Calculated properties

Crystal; Functional; Remark; Result
amorphous Co79Fe11Y10; r2SCAN; a learned potential made the glass; "specific heat capacity in the harmonic approximation at 100 K 0.238 J g⁻¹ K⁻¹; specific heat capacity in the harmonic approximation at 150 K 0.311 J g⁻¹ K⁻¹; specific heat capacity in the harmonic approximation at 200 K 0.347 J g⁻¹ K⁻¹; specific heat capacity in the harmonic approximation at 250 K 0.366 J g⁻¹ K⁻¹; specific heat capacity in the harmonic approximation at 300 K 0.377 J g⁻¹ K⁻¹; specific heat capacity in the harmonic approximation at 400 K 0.389 J g⁻¹ K⁻¹"
amorphous Si89Zr11 oxide; r²SCAN+rVV10; "a learned potential made the glass; the cells have voids"; "specific heat capacity in the harmonic approximation at 100 K 0.248 J g⁻¹ K⁻¹; specific heat capacity in the harmonic approximation at 150 K 0.386 J g⁻¹ K⁻¹; specific heat capacity in the harmonic approximation at 200 K 0.500 J g⁻¹ K⁻¹; specific heat capacity in the harmonic approximation at 250 K 0.597 J g⁻¹ K⁻¹; specific heat capacity in the harmonic approximation at 300 K 0.677 J g⁻¹ K⁻¹; specific heat capacity in the harmonic approximation at 400 K 0.800 J g⁻¹ K⁻¹"
tungsten-silicon metallic glass (79 at.% W and 21 at.% Si); r2SCAN; "a learned potential made the glass; some cells are partly ordered"; "specific heat capacity in the harmonic approximation at 500 K 0.160 J g⁻¹ K⁻¹; specific heat capacity in the harmonic approximation at 600 K 0.162 J g⁻¹ K⁻¹"
a-Zr15.6Sc10.1Ta6.6Mg2.4O65.3; r²SCAN+rVV10; a learned potential made the glass; "specific heat capacity in the harmonic approximation at 500 K 0.534 J g⁻¹ K⁻¹; specific heat capacity in the harmonic approximation at 600 K 0.552 J g⁻¹ K⁻¹"